Calculated properties

AgI4KLi2 [I-42m, tetragonal]; r2SCAN+rVV10; ΔE_f -1.12 eV/atom
L12 MnZn3 [Pm-3m, cubic], (110)-oriented surface, terminated by half a layer of Zn, with MnZn beneath; r2SCAN; displacement of surface zinc atoms away from the middle of the slab -0.07 angstrom